When In8Mg2Ca [C2/m] is calculated with r2SCAN, the imaginary dielectric function ε_2 (interband only) at 0.5 eV is 179, the imaginary dielectric function ε_2 (interband only) at 0.75 eV is 111, the imaginary dielectric function ε_2 (interband only) at 1 eV is 84, the imaginary dielectric function ε_2 (interband only) at 1.25 eV is 54, the imaginary dielectric function ε_2 (interband only) at 1.5 eV is 39 and the imaginary dielectric function ε_2 (interband only) at 2 eV is 19.
We ran PBEsol on TlCsI2 [R3m] and found that its lowest optical-branch frequency at the BZ center (negative for an imaginary mode) is 35.31 cm^-1, its orientationally averaged electronic relative permittivity ε_r,∞ is 4.063, its directionally averaged long-wavelength refractive index is 2.016 and its n_e − n_o is -0.041.